Computed values

Ba2SbZnN (space group P4/mmm) was studied in LDA, where its volume of the unit cell equals 134.5 Å³ and its number of atoms in the cell equals 5.
Within SevenNet-0 (machine-learned potential), BaSiO3 (space group R-3m) is found to have a volume of the unit cell (hexagonal axes) of 551.7 Å³ and a number of atoms in the cell of 45.